When chalcopyrite copper indium ditelluride is calculated with HSE06 hybrid DFT, the conventional cell volume (16 atoms) is 489.3 Å³ and the volume per atom is 30.58 Å³. When ZrAgZnC2 (zirconium silver zinc carbide) (space group I-4m2) is calculated with revPBE, the conventional cell volume is 194.8 Å³ and the number of formula units Z is 2. When CaAgF4 (calcium silver fluoride) (space group I4/mcm) is calculated with DFT (PBEsol), the conventional cell volume is 327.0 Å³ and the number of formula units Z is 4. We ran r2SCAN meta-GGA on CoNiIrGa intermetallic (space group F-43m) and found that its conventional cell volume is 199.7 Å³ and its number of formula units Z is 4.